Cu2CoSe4 [No. 12]; DFT-r2SCAN; absorption of a small sphere in water (400 to 700 nm) 23 μm²/μm³; absorption of a small sphere in water (700 to 1350 nm) 4.4 μm²/μm³
Y2CuAs2 [P63/mmc], (11-20) surface, 8.1 Å film; SOGGA; density of states within about 0.2 eV of the Fermi level 0.551 states/eV per atom
Mg2BiSe [R-3m]; DFT-r2SCAN; colour CIELAB (L*) 72; colour CIELAB (a*) -3; colour CIELAB (b*) 16; colour CIELAB (C*) 16
periclase (magnesium monoxide), F–vacancy complex (F_O–Va_Mg); DFT-HSE06; transition level above valence band (+2/+1) 0.01 eV; transition level below conduction band (+2/+1) 6.53 eV; transition level above valence band (+1/0) 0.30 eV; transition level below conduction band (+1/0) 6.25 eV; transition level above valence band (0/-1) 0.75 eV; transition level below conduction band (0/-1) 5.79 eV